Calculated properties

Compound  Symmetry  Functional  Remark  Result
cubic Pb₂ScNbO₆  Fm3̄m  r2SCANh  -  magnetic moment 0.00 μB per formula unit
Fe5Ni4Si3  Imm2  PBEsol  another spin order may be lower  magnetic moment 12.13 μB per formula unit
monoclinic VSnS₄  P2/m  PBE  not the ground state  magnetic moment per formula unit 0.00 μB
tetragonal RbPt₂Ge₂  I4/mmm  r²SCAN  -  net magnetic moment 0.00 μB per formula unit
tetragonal CoRu  P4/mmm  r²SCAN  doubtful; another spin order may be lower  net magnetic moment 1.73 μB/formula unit
orthorhombic K₂TiSe₃  Cmc2₁  r²SCAN  -  net moment per formula unit 0.00 μB
tau-Ti₂Co₂₁B₆  -  PBE  -  magnetic moment per formula unit 19.82 μB
rhombohedral Ca₂PdTiO₆  R3  r²SCAN  -  magnetic moment 0.00 μB/formula unit
1T-CrTe₂  -  rev-vdW-DF2  -  net magnetisation 2.41 μB per formula unit
tetragonal Mg₂RuPtCu₄  I4/mmm  LDA  -  magnetic moment per formula unit 0.00 μB
olivine Co₂SiO₄  -  rVV10  in its own antiferromagnetic order  total magnetic moment 0.00 μB/formula unit
orthorhombic HoCoO₃  -  PBE  4f moments left out  net magnetisation 0.00 μB per formula unit